Computed values

1. Sc<sub>4</sub>Ni<sub>3</sub>Al<sub>16</sub> (space group #123): DFT-r2SCAN (remark: metallic, and in good metals electrons carry most of the heat) bulk over shear modulus 1.52, longitudinal sound speed 7.49 km/s, transverse sound speed 4.43 km/s, mean sound speed 4.91 km/s, Debye temperature 577 K, minimum lattice thermal conductivity 1.4 W/(m K)
2. Mg2Ru5GaP2 (space group P4/mbm): DFT-r2SCAN (remark: metallic, and in good metals electrons carry most of the heat) bulk over shear modulus 2.01, longitudinal sound speed 6.29 km/s, transverse sound speed 3.44 km/s, mean sound speed 3.83 km/s, Debye temperature 471 K, minimum lattice thermal conductivity 1.2 W/(m K)
3. ScVNi<sub>2</sub>Sn<sub>2</sub> (space group #31): DFT-r2SCAN bulk over shear modulus 1.84, longitudinal sound speed 5.50 km/s, transverse sound speed 3.09 km/s, mean sound speed 3.44 km/s, Debye temperature 394 K, minimum lattice thermal conductivity 0.96 W/(m K)
4. YZrSbO<sub>6</sub> (space group #163): DFT-r2SCAN bulk over shear modulus 2.10, longitudinal sound speed 6.74 km/s, transverse sound speed 3.64 km/s, mean sound speed 4.06 km/s, Debye temperature 510 K, minimum lattice thermal conductivity 1.4 W/(m K)
5. HgZnTe<sub>2</sub> (space group #115): r2SCAN+rVV10 bulk over shear modulus 2.67, longitudinal sound speed 3.21 km/s, transverse sound speed 1.61 km/s, mean sound speed 1.80 km/s, Debye temperature 170 K, minimum lattice thermal conductivity 0.36 W/(m K)
6. Ni6CuAl (space group P4/mmm): DFT-r2SCAN (remark: metallic, and in good metals electrons carry most of the heat) bulk over shear modulus 2.27, longitudinal sound speed 6.16 km/s, transverse sound speed 3.24 km/s, mean sound speed 3.63 km/s, Debye temperature 488 K, minimum lattice thermal conductivity 1.4 W/(m K)
7. Mn<sub>2</sub>Pd<sub>9</sub>Ag (space group #123): DFT-r2SCAN (remark: metallic, and in good metals electrons carry most of the heat) bulk over shear modulus 3.08, longitudinal sound speed 4.62 km/s, transverse sound speed 2.20 km/s, mean sound speed 2.48 km/s, Debye temperature 299 K, minimum lattice thermal conductivity 0.82 W/(m K)
8. IrAu<sub>2</sub>Zn<sub>5</sub> (space group #139): DFT-r2SCAN (remark: metallic, and in good metals electrons carry most of the heat) bulk over shear modulus 3.31, longitudinal sound speed 4.02 km/s, transverse sound speed 1.86 km/s, mean sound speed 2.10 km/s, Debye temperature 255 K, minimum lattice thermal conductivity 0.72 W/(m K)
9. Sc3Ni8Zn (space group R3m): DFT-r2SCAN (remark: metallic, and in good metals electrons carry most of the heat) bulk over shear modulus 2.39, longitudinal sound speed 5.90 km/s, transverse sound speed 3.06 km/s, mean sound speed 3.42 km/s, Debye temperature 434 K, minimum lattice thermal conductivity 1.2 W/(m K)
10. CaAu2In (space group Fm-3m): DFT-r2SCAN (remark: metallic, and in good metals electrons carry most of the heat) bulk over shear modulus 3.82, longitudinal sound speed 3.02 km/s, transverse sound speed 1.33 km/s, mean sound speed 1.50 km/s, Debye temperature 161 K, minimum lattice thermal conductivity 0.41 W/(m K)
11. SrPt(PO<sub>4</sub>)<sub>2</sub> (space group #15): DFT-r2SCAN bulk over shear modulus 1.83, longitudinal sound speed 5.27 km/s, transverse sound speed 2.96 km/s, mean sound speed 3.29 km/s, Debye temperature 419 K, minimum lattice thermal conductivity 1.1 W/(m K)
12. RhIr<sub>2</sub>Pt<sub>2</sub> (space group #12): DFT-r2SCAN (remark: metallic, and in good metals electrons carry most of the heat) bulk over shear modulus 2.03, longitudinal sound speed 5.11 km/s, transverse sound speed 2.78 km/s, mean sound speed 3.10 km/s, Debye temperature 379 K, minimum lattice thermal conductivity 1.0 W/(m K)
13. CrNi<sub>6</sub>Rh (space group #69): DFT-r2SCAN (remark: metallic, and in good metals electrons carry most of the heat) bulk over shear modulus 2.00, longitudinal sound speed 5.97 km/s, transverse sound speed 3.27 km/s, mean sound speed 3.65 km/s, Debye temperature 484 K, minimum lattice thermal conductivity 1.4 W/(m K)
14. Pt<sub>9</sub>ZnIn<sub>2</sub> (space group #123): DFT-r2SCAN (remark: metallic, and in good metals electrons carry most of the heat) bulk over shear modulus 3.22, longitudinal sound speed 4.19 km/s, transverse sound speed 1.97 km/s, mean sound speed 2.21 km/s, Debye temperature 263 K, minimum lattice thermal conductivity 0.72 W/(m K)
15. Cs4LaAc3S8 (space group R-3m): r2SCAN+rVV10 bulk over shear modulus 1.86, longitudinal sound speed 3.71 km/s, transverse sound speed 2.07 km/s, mean sound speed 2.31 km/s, Debye temperature 212 K, minimum lattice thermal conductivity 0.42 W/(m K)
16. HfCoNiSi<sub>2</sub> (space group #119): DFT-r2SCAN (remark: metallic, and in good metals electrons carry most of the heat) bulk over shear modulus 1.84, longitudinal sound speed 6.07 km/s, transverse sound speed 3.41 km/s, mean sound speed 3.79 km/s, Debye temperature 476 K, minimum lattice thermal conductivity 1.3 W/(m K)
17. Sr<sub>4</sub>PtAsO (space group #107): r2SCAN+rVV10 (remark: metallic, and in good metals electrons carry most of the heat) bulk over shear modulus 1.90, longitudinal sound speed 3.98 km/s, transverse sound speed 2.22 km/s, mean sound speed 2.47 km/s, Debye temperature 246 K, minimum lattice thermal conductivity 0.53 W/(m K)
18. Mo<sub>2</sub>Rh<sub>9</sub>Zn (space group #123): DFT-r2SCAN (remark: metallic, and in good metals electrons carry most of the heat) bulk over shear modulus 1.90, longitudinal sound speed 6.18 km/s, transverse sound speed 3.44 km/s, mean sound speed 3.83 km/s, Debye temperature 474 K, minimum lattice thermal conductivity 1.3 W/(m K)
19. Ba<sub>2</sub>MnTiO<sub>6</sub> (space group #225): r2SCAN+U bulk over shear modulus 1.48, longitudinal sound speed 7.24 km/s, transverse sound speed 4.32 km/s, mean sound speed 4.78 km/s, Debye temperature 616 K, minimum lattice thermal conductivity 1.7 W/(m K)
20. CrZr<sub>3</sub>S<sub>8</sub> (space group #166): r2SCAN+rVV10 (remark: metallic, and in good metals electrons carry most of the heat) bulk over shear modulus 2.89, longitudinal sound speed 3.91 km/s, transverse sound speed 1.90 km/s, mean sound speed 2.14 km/s, Debye temperature 228 K, minimum lattice thermal conductivity 0.55 W/(m K)
21. HfFe<sub>4</sub>Ga (space group #216): DFT-r2SCAN (remark: metallic, and in good metals electrons carry most of the heat) bulk over shear modulus 1.63, longitudinal sound speed 4.53 km/s, transverse sound speed 2.63 km/s, mean sound speed 2.92 km/s, Debye temperature 365 K, minimum lattice thermal conductivity 0.96 W/(m K)
22. Ag₂ScAlSe₄ (space group Pmn2₁, No. 31): r2SCAN+rVV10 bulk over shear modulus 4.88, longitudinal sound speed 3.50 km/s, transverse sound speed 1.41 km/s, mean sound speed 1.59 km/s, Debye temperature 161 K, minimum lattice thermal conductivity 0.40 W/(m K)
23. MnAs<sub>2</sub>O<sub>7</sub> (space group #4): r2SCAN+U bulk over shear modulus 1.92, longitudinal sound speed 5.27 km/s, transverse sound speed 2.92 km/s, mean sound speed 3.25 km/s, Debye temperature 410 K, minimum lattice thermal conductivity 1.1 W/(m K)
24. Sc<sub>4</sub>PdAg<sub>2</sub>Ga (space group #166): DFT-r2SCAN (remark: metallic, and in good metals electrons carry most of the heat) bulk over shear modulus 2.66, longitudinal sound speed 4.81 km/s, transverse sound speed 2.41 km/s, mean sound speed 2.70 km/s, Debye temperature 301 K, minimum lattice thermal conductivity 0.75 W/(m K)